DFT results

Calculations on O4PdSe [C2/c] with r²SCAN yield a constant-volume heat capacity at 50 K of 22.8 J/(mol K), a constant-volume heat capacity at 100 K of 49.8 J/(mol K), a constant-volume heat capacity at 200 K of 87.0 J/(mol K), a constant-volume heat capacity at 298 K of 109.2 J/(mol K), a constant-volume heat capacity at 600 K of 135.6 J/(mol K) and a constant-volume heat capacity at 1000 K of 144.0 J/(mol K). With r2SCAN+rVV10, we obtain for Ba5Bi3F [I4/mcm] a constant-volume heat capacity at 50 K of 146.7 J/(mol K), a constant-volume heat capacity at 100 K of 194.4 J/(mol K), a constant-volume heat capacity at 200 K of 215.1 J/(mol K), a constant-volume heat capacity at 298 K of 220.5 J/(mol K), a constant-volume heat capacity at 600 K of 223.2 J/(mol K) and a constant-volume heat capacity at 1000 K of 224.1 J/(mol K). With r²SCAN, we obtain for Bi2DyIO4 [P4/mmm] a constant-volume heat capacity at 50 K of 56.0 J/(mol K), a constant-volume heat capacity at 100 K of 99.2 J/(mol K), a constant-volume heat capacity at 200 K of 149.6 J/(mol K), a constant-volume heat capacity at 298 K of 172.0 J/(mol K), a constant-volume heat capacity at 600 K of 192.0 J/(mol K) and a constant-volume heat capacity at 1000 K of 196.8 J/(mol K). With r2SCAN+rVV10, we obtain for CrS4V [P-6m2] a constant-volume heat capacity at 50 K of 14.4 J/(mol K), a constant-volume heat capacity at 100 K of 52.2 J/(mol K), a constant-volume heat capacity at 200 K of 106.8 J/(mol K), a constant-volume heat capacity at 298 K of 127.2 J/(mol K), a constant-volume heat capacity at 600 K of 143.4 J/(mol K) and a constant-volume heat capacity at 1000 K of 147.6 J/(mol K). With r²SCAN, we obtain for CuSb3Zr5 [P6_3/mcm] a constant-volume heat capacity at 50 K of 66.6 J/(mol K), a constant-volume heat capacity at 100 K of 152.1 J/(mol K), a constant-volume heat capacity at 200 K of 202.5 J/(mol K), a constant-volume heat capacity at 298 K of 214.2 J/(mol K), a constant-volume heat capacity at 600 K of 221.4 J/(mol K) and a constant-volume heat capacity at 1000 K of 223.2 J/(mol K). With r²SCAN, we obtain for B3 BeSe a constant-volume heat capacity at 50 K of 7.2 J/(mol K), a constant-volume heat capacity at 100 K of 18.0 J/(mol K), a constant-volume heat capacity at 200 K of 32.0 J/(mol K), a constant-volume heat capacity at 298 K of 39.4 J/(mol K), a constant-volume heat capacity at 600 K of 46.8 J/(mol K) and a constant-volume heat capacity at 1000 K of 48.8 J/(mol K). Calculations on Sr4OBr6 [P63mc] with r2SCAN+rVV10 yield a constant-volume heat capacity at 50 K of 132 J/(mol K), a constant-volume heat capacity at 100 K of 210 J/(mol K), a constant-volume heat capacity at 200 K of 252 J/(mol K), a constant-volume heat capacity at 298 K of 263 J/(mol K), a constant-volume heat capacity at 600 K of 272 J/(mol K) and a constant-volume heat capacity at 1000 K of 273 J/(mol K). Calculations on hydrohalite (NaCl·2H2O) with r2SCAN+rVV10 yield a constant-volume heat capacity at 50 K of 28.8 J/(mol K), a constant-volume heat capacity at 100 K of 64.0 J/(mol K), a constant-volume heat capacity at 200 K of 103.2 J/(mol K), a constant-volume heat capacity at 298 K of 122.4 J/(mol K), a constant-volume heat capacity at 600 K of 147.2 J/(mol K) and a constant-volume heat capacity at 1000 K of 162.4 J/(mol K). Calculations on O6Rh2U [P4_2/mnm] with r²SCAN yield a constant-volume heat capacity at 50 K of 21.6 J/(mol K), a constant-volume heat capacity at 100 K of 64.8 J/(mol K), a constant-volume heat capacity at 200 K of 131.4 J/(mol K), a constant-volume heat capacity at 298 K of 168.3 J/(mol K), a constant-volume heat capacity at 600 K of 207.0 J/(mol K) and a constant-volume heat capacity at 1000 K of 217.8 J/(mol K). With r²SCAN, we obtain for CoSSb [P2_13] a constant-volume heat capacity at 50 K of 11.1 J/(mol K), a constant-volume heat capacity at 100 K of 34.8 J/(mol K), a constant-volume heat capacity at 200 K of 59.4 J/(mol K), a constant-volume heat capacity at 298 K of 67.2 J/(mol K), a constant-volume heat capacity at 600 K of 72.9 J/(mol K) and a constant-volume heat capacity at 1000 K of 74.1 J/(mol K). With r2SCAN+U, we obtain for FeKMo2O8 [C2/c] a constant-volume heat capacity at 50 K of 55 J/(mol K), a constant-volume heat capacity at 100 K of 120 J/(mol K), a constant-volume heat capacity at 200 K of 191 J/(mol K), a constant-volume heat capacity at 298 K of 227 J/(mol K), a constant-volume heat capacity at 600 K of 272 J/(mol K) and a constant-volume heat capacity at 1000 K of 289 J/(mol K). With r²SCAN, we obtain for AuF4K [I4/mcm] a constant-volume heat capacity at 50 K of 43.2 J/(mol K), a constant-volume heat capacity at 100 K of 79.2 J/(mol K), a constant-volume heat capacity at 200 K of 112.8 J/(mol K), a constant-volume heat capacity at 298 K of 128.4 J/(mol K), a constant-volume heat capacity at 600 K of 143.4 J/(mol K) and a constant-volume heat capacity at 1000 K of 147.0 J/(mol K). Calculations on M′-O4SmTa with r²SCAN yield a constant-volume heat capacity at 50 K of 19.2 J/(mol K), a constant-volume heat capacity at 100 K of 49.8 J/(mol K), a constant-volume heat capacity at 200 K of 91.8 J/(mol K), a constant-volume heat capacity at 298 K of 114.0 J/(mol K), a constant-volume heat capacity at 600 K of 138.6 J/(mol K) and a constant-volume heat capacity at 1000 K of 145.2 J/(mol K). Calculations on C2CuN2S2 [P-1] with r2SCAN+rVV10 yield a constant-volume heat capacity at 50 K of 35.7 J/(mol K), a constant-volume heat capacity at 100 K of 70.7 J/(mol K), a constant-volume heat capacity at 200 K of 109.9 J/(mol K), a constant-volume heat capacity at 298 K of 128.8 J/(mol K), a constant-volume heat capacity at 600 K of 151.2 J/(mol K) and a constant-volume heat capacity at 1000 K of 162.4 J/(mol K). Calculations on F6KNaTh [P-3] with r²SCAN yield a constant-volume heat capacity at 50 K of 44.1 J/(mol K), a constant-volume heat capacity at 100 K of 111.6 J/(mol K), a constant-volume heat capacity at 200 K of 178.2 J/(mol K), a constant-volume heat capacity at 298 K of 200.7 J/(mol K), a constant-volume heat capacity at 600 K of 217.8 J/(mol K) and a constant-volume heat capacity at 1000 K of 222.3 J/(mol K). With r²SCAN, we obtain for Co4GaMn3 [I4/mmm] a constant-volume heat capacity at 50 K of 21.6 J/(mol K), a constant-volume heat capacity at 100 K of 92.0 J/(mol K), a constant-volume heat capacity at 200 K of 160.0 J/(mol K), a constant-volume heat capacity at 298 K of 180.0 J/(mol K), a constant-volume heat capacity at 600 K of 194.4 J/(mol K) and a constant-volume heat capacity at 1000 K of 197.6 J/(mol K). With r²SCAN, we obtain for InNi2SbTi2 [I-42d] a constant-volume heat capacity at 50 K of 28.2 J/(mol K), a constant-volume heat capacity at 100 K of 81.6 J/(mol K), a constant-volume heat capacity at 200 K of 126.0 J/(mol K), a constant-volume heat capacity at 298 K of 138.0 J/(mol K), a constant-volume heat capacity at 600 K of 147.0 J/(mol K) and a constant-volume heat capacity at 1000 K of 148.8 J/(mol K). With r²SCAN, we obtain for BiCu2F8Na [I422] a constant-volume heat capacity at 50 K of 60 J/(mol K), a constant-volume heat capacity at 100 K of 142 J/(mol K), a constant-volume heat capacity at 200 K of 228 J/(mol K), a constant-volume heat capacity at 298 K of 262 J/(mol K), a constant-volume heat capacity at 600 K of 289 J/(mol K) and a constant-volume heat capacity at 1000 K of 295 J/(mol K). With r²SCAN, we obtain for BO3S3Sm3 [P-1] a constant-volume heat capacity at 50 K of 46 J/(mol K), a constant-volume heat capacity at 100 K of 109 J/(mol K), a constant-volume heat capacity at 200 K of 171 J/(mol K), a constant-volume heat capacity at 298 K of 198 J/(mol K), a constant-volume heat capacity at 600 K of 229 J/(mol K) and a constant-volume heat capacity at 1000 K of 241 J/(mol K). Calculations on CoF6NiSr [P-31c] with r2SCAN+U yield a constant-volume heat capacity at 50 K of 40.5 J/(mol K), a constant-volume heat capacity at 100 K of 98.1 J/(mol K), a constant-volume heat capacity at 200 K of 167.4 J/(mol K), a constant-volume heat capacity at 298 K of 194.4 J/(mol K), a constant-volume heat capacity at 600 K of 216.0 J/(mol K) and a constant-volume heat capacity at 1000 K of 221.4 J/(mol K). With r2SCAN+U, we obtain for Bi2NiO6Pt [R3] a constant-volume heat capacity at 50 K of 44 J/(mol K), a constant-volume heat capacity at 100 K of 96 J/(mol K), a constant-volume heat capacity at 200 K of 168 J/(mol K), a constant-volume heat capacity at 298 K of 203 J/(mol K), a constant-volume heat capacity at 600 K of 236 J/(mol K) and a constant-volume heat capacity at 1000 K of 244 J/(mol K). Calculations on LiNbO3-type LiOsO3 [R3c] with r²SCAN yield a constant-volume heat capacity at 50 K of 9.0 J/(mol K), a constant-volume heat capacity at 100 K of 31.0 J/(mol K), a constant-volume heat capacity at 200 K of 70.5 J/(mol K), a constant-volume heat capacity at 298 K of 92.0 J/(mol K), a constant-volume heat capacity at 600 K of 114.5 J/(mol K) and a constant-volume heat capacity at 1000 K of 121.0 J/(mol K). With r2SCAN+rVV10, we obtain for MnSbSe4 [P2/m] a constant-volume heat capacity at 50 K of 52.8 J/(mol K), a constant-volume heat capacity at 100 K of 105.0 J/(mol K), a constant-volume heat capacity at 200 K of 135.6 J/(mol K), a constant-volume heat capacity at 298 K of 142.8 J/(mol K), a constant-volume heat capacity at 600 K of 148.2 J/(mol K) and a constant-volume heat capacity at 1000 K of 148.8 J/(mol K). With r2SCAN+U, we obtain for CoO6RhSr3 [C2/c] a constant-volume heat capacity at 50 K of 42 J/(mol K), a constant-volume heat capacity at 100 K of 111 J/(mol K), a constant-volume heat capacity at 200 K of 192 J/(mol K), a constant-volume heat capacity at 298 K of 228 J/(mol K), a constant-volume heat capacity at 600 K of 261 J/(mol K) and a constant-volume heat capacity at 1000 K of 270 J/(mol K). Calculations on CoRb2S2 [Ibam] with r2SCAN+rVV10 yield a constant-volume heat capacity at 50 K of 51.5 J/(mol K), a constant-volume heat capacity at 100 K of 87.0 J/(mol K), a constant-volume heat capacity at 200 K of 111.5 J/(mol K), a constant-volume heat capacity at 298 K of 118.0 J/(mol K), a constant-volume heat capacity at 600 K of 123.0 J/(mol K) and a constant-volume heat capacity at 1000 K of 124.0 J/(mol K). With r²SCAN, we obtain for H4MgN12P6 [Cmce] a constant-volume heat capacity at 50 K of 16 J/(mol K), a constant-volume heat capacity at 100 K of 71 J/(mol K), a constant-volume heat capacity at 200 K of 189 J/(mol K), a constant-volume heat capacity at 298 K of 281 J/(mol K), a constant-volume heat capacity at 600 K of 432 J/(mol K) and a constant-volume heat capacity at 1000 K of 501 J/(mol K). Calculations on YGaO3 [C2/c] with r²SCAN yield a constant-volume heat capacity at 50 K of 15.0 J/(mol K), a constant-volume heat capacity at 100 K of 40.5 J/(mol K), a constant-volume heat capacity at 200 K of 77.0 J/(mol K), a constant-volume heat capacity at 298 K of 96.0 J/(mol K), a constant-volume heat capacity at 600 K of 116.0 J/(mol K) and a constant-volume heat capacity at 1000 K of 121.5 J/(mol K). With r2SCAN+rVV10, we obtain for C5H3N3 [P2_12_12_1] a constant-volume heat capacity at 50 K of 32 J/(mol K), a constant-volume heat capacity at 100 K of 55 J/(mol K), a constant-volume heat capacity at 200 K of 85 J/(mol K), a constant-volume heat capacity at 298 K of 113 J/(mol K), a constant-volume heat capacity at 600 K of 179 J/(mol K) and a constant-volume heat capacity at 1000 K of 221 J/(mol K). Calculations on defect chalcopyrite Ga2HgS4 [I-4] with r²SCAN yield a constant-volume heat capacity at 50 K of 49.0 J/(mol K), a constant-volume heat capacity at 100 K of 92.4 J/(mol K), a constant-volume heat capacity at 200 K of 140.7 J/(mol K), a constant-volume heat capacity at 298 K of 157.5 J/(mol K), a constant-volume heat capacity at 600 K of 170.1 J/(mol K) and a constant-volume heat capacity at 1000 K of 172.9 J/(mol K). Calculations on CaLaO6SbSr [Pc] with r²SCAN yield a constant-volume heat capacity at 50 K of 36 J/(mol K), a constant-volume heat capacity at 100 K of 91 J/(mol K), a constant-volume heat capacity at 200 K of 165 J/(mol K), a constant-volume heat capacity at 298 K of 201 J/(mol K), a constant-volume heat capacity at 600 K of 235 J/(mol K) and a constant-volume heat capacity at 1000 K of 244 J/(mol K). With r2SCAN+rVV10, we obtain for BaLu2Te4 [Pnma] a constant-volume heat capacity at 50 K of 98.0 J/(mol K), a constant-volume heat capacity at 100 K of 147.7 J/(mol K), a constant-volume heat capacity at 200 K of 167.3 J/(mol K), a constant-volume heat capacity at 298 K of 171.5 J/(mol K), a constant-volume heat capacity at 600 K of 173.6 J/(mol K) and a constant-volume heat capacity at 1000 K of 174.3 J/(mol K). With r²SCAN, we obtain for AgIn5O8 [F-43m] a constant-volume heat capacity at 50 K of 62 J/(mol K), a constant-volume heat capacity at 100 K of 130 J/(mol K), a constant-volume heat capacity at 200 K of 234 J/(mol K), a constant-volume heat capacity at 298 K of 286 J/(mol K), a constant-volume heat capacity at 600 K of 330 J/(mol K) and a constant-volume heat capacity at 1000 K of 342 J/(mol K).